Cu2NiIn (C2/m, monoclinic) | r2SCAN | calculated band gap: 0.00 eV
WCl6 (R-3, rhombohedral), structure relaxed with r2SCAN+rVV10 | RPA | E_form: -0.89 eV per atom [experiment: formation enthalpy = -602.5 kJ/mol (298 K)]
AgCuHgSnTe4 (I-4, tetragonal), holes | r2SCAN with spin–orbit coupling (remark: The undoped crystal's own electrons and holes change the coefficient by 10 μV/K or more up to 10²⁰ per cm³ at 300 K, up to 10²⁰ at 600 K and up to 10²⁰ at 900 K, and the second set's often at heavier doping and lower temperature too. Those values, of which some even have their sign reversed, hang on the overlap, and on giving electrons and holes the same relaxation time. r2SCAN can close a real gap. HSE06 gives these bands a gap of 0.11 eV) | thermoelectric power (TEP) at 600 K with doping of 1e+18 per cubic centimetre: -26 μV/K | thermoelectric power (TEP) at 600 K with doping of 1e+19 per cubic centimetre: -20 μV/K | thermoelectric power (TEP) at 600 K with doping of 1e+20 per cubic centimetre: 36 μV/K | thermoelectric power (TEP) at 600 K with doping of 1e+21 per cubic centimetre: 66 μV/K
Sc4AsS4 (I4/m, tetragonal) | optB86b-vdW | electronic DOS in a window of about ±0.2 eV centered on the Fermi energy: 0.277 states/eV per atom